compound; symmetry; method; remark; result
rock-salt MgS; Fm-3m; SevenNet-0 (machine-learned potential); -; cell volume (Z = 4) 142.5 Å³
orthorhombic ordered Sn0.25Si0.25Ge0.5; Pmc21; HSE06; -; "cell volume 197.9 Å³; number of atoms in the cell 8"
monoclinic Co4Ni2Pt3; C2/m; EAM (force field); -; "unit cell volume 220.9 Å³; number of atoms in the cell 18; volume per atom 12.27 Å³"
monoclinic La8Sb2Te4SeS; C2/m; HSE06; -; cell volume (32 atoms) 1031 Å³
HfZrTiN3; I4mm; PBEsol; -; "cell volume 131.6 Å³; number of atoms in the cell 12"
Ta3MoS8; Pma2; r2SCAN+rVV10; -; "volume of the conventional unit cell 1403 Å³; number of formula units Z 6"
orthorhombic GdFeNi5Si4; Amm2; r2SCAN; -; unit cell volume (22 atoms) 276.8 Å³
ZrTaV4; F-43m; WC; -; "unit cell volume 369.3 Å³; number of formula units Z 4"
Ge2SSe; Amm2; rev-vdW-DF2; -; "unit cell volume 172.8 Å³; number of atoms in the cell 8; volume per atom 21.60 Å³"
HfPtNiAl; F-43m; TPSS; -; volume of the unit cell (16 atoms) 244.2 Å³
Hf2GaO; P63/mmc; r2SCAN-L; -; unit-cell volume (Z = 2) 121.7 Å³
orthorhombic BaSrSi; Pnma; PBEsol; -; "cell volume V 413.9 Å³; number of formula units Z 4"
tetragonal CsO4Br; I41/amd; r2SCAN; -; "unit cell volume (24 atoms) 485.6 Å³; volume per atom 20.23 Å³"
A-site-ordered perovskite DyMn4Cu3O12; -; PBE+U; -; "cell volume 407.6 Å³; number of atoms in the cell 40"
rhombohedral Li2ClI; R-3m; RPBE; -; "volume of the unit cell (hexagonal axes) 282.3 Å³; number of formula units Z 3; volume per atom 23.52 Å³"
orthorhombic Ni2O(BO3); Pnma; r2SCAN+U; -; cell volume V (Z = 4) 254.8 Å³
rhombohedral Cr3Se4; R-3; MACE-MPA-0 (machine-learned potential); -; volume of the unit cell (hexagonal axes, Z = 6) 862.0 Å³
trigonal BaCa2P2; P-3m1; r2SCAN; -; "unit-cell volume 154.8 Å³; number of formula units Z 1"
monoclinic CuSn3; C2/m; LDA; -; unit cell volume (Z = 2) 177.9 Å³
LiHfIrGe; F-43m; MS2; -; "conventional cell volume 236.6 Å³; number of formula units Z 4"
K3Sn2O4F3; I4/mmm; r2SCAN+rVV10; -; "conventional cell volume 350.4 Å³; number of atoms in the cell 24"
monoclinic La3(CN2)4I; P21/m; r2SCAN+rVV10; -; cell volume V (Z = 2) 559.4 Å³
NaTiS4; C2/c; r2SCAN; -; "unit cell volume (Z = 8) 1169 Å³; volume per atom 24.36 Å³"
fcc Ag; -; PBE; -; "conventional cell volume 71.32 Å³; number of atoms in the cell 4"
Mg4Zr3TiO12; P-1; PBEsol; -; "unit cell volume (20 atoms) 219.5 Å³; volume per atom 10.97 Å³"
monoclinic HfZr2SnS8; C2/m; PBE; -; unit cell volume (24 atoms) 578.1 Å³
K3Ta2AsSe11; Cc; B3LYP; it relaxed far from the starting structure; conventional cell volume (Z = 4) 2203 Å³
orthorhombic Y3Fe3Ga4Al4; Immm; PBE; -; "volume of the unit cell (28 atoms) 491.4 Å³; volume per atom 17.55 Å³"
monoclinic HfSnS2Se2; Pm; rev-vdW-DF2; -; unit cell volume (Z = 1) 148.8 Å³
monoclinic KCaI2Br; P21/m; r2SCAN+rVV10; -; "unit cell volume 390.8 Å³; number of formula units Z 2"
monoclinic Cu2ZnSiS3Te; Cm; r2SCAN; -; volume of the unit cell (16 atoms) 317.2 Å³
tetragonal Mn2FeCo; P4/mmm; PBEsol; -; "volume of the unit cell 43.45 Å³; number of atoms in the cell 4"